1. B2 LuIr (space group Pm-3m, No. 221): LDA volume of the conventional unit cell (Z = 1) 35.36 Å³
2. Ag2PbSiS2Se2 (space group C2, No. 5): PBEsol cell volume 364.8 Å³, number of formula units Z 2